Computed values

Crystal & Space group & System & Functional & Result \\
\hline
RbAuO$_{2}$ & Cmcm & - & r²SCAN & softest optical mode frequency at q = 0 (negative if unstable) 66.24 cm^-1; average lattice thermal conductivity at 300 K 4.699 W/(m·K); κ$_{l}$,avg (300 K, no isotope scattering) 4.708 W/(m·K) \\
arsenopyrite-type IrN$_{2}$ & - & ε$_{biax}$ = +2.4% in the (010) plane, all other strains zero & HSE06 & softest optical mode frequency at q = 0 (negative if unstable) 172.9 cm^-1 \\
In$_{3}$AlP$_{3}$Bi & Cm & - & GAM & softest optical mode frequency at q = 0 (negative if unstable) 29.82 cm^-1 \\
Nb$_{2}$IrPt$_{5}$ & I4/mmm & under uniaxial strain of -1% in the [100] direction & r²SCAN & softest optical mode frequency at q = 0 (negative if unstable) 61.74 cm^-1 \\